Calculated properties

1. Ga3 Ir2 Rh1 Ti3 [P-62m, no. 189]: r²SCAN occupation n_4s per Ga atom 1.1, mean energy of the filled gallium 4s states measured from the Fermi level -7.30 eV, occupation n_4p per Ga atom 2.4, mean energy of the filled gallium 4p states measured from the Fermi level -3.46 eV
2. Al2 Fe2 Ir2 Ta1 Ti1 [P-4m2, no. 115]: r²SCAN occupation n_3d per Ti atom 2.8, mean energy of the filled titanium 3d states measured from the Fermi level -2.65 eV, occupation n_5d per Ta atom 3.9, mean energy of the filled tantalum 5d states measured from the Fermi level -3.64 eV, occupation n_3d per Fe atom 7.0, mean energy of the filled iron 3d states measured from the Fermi level -1.70 eV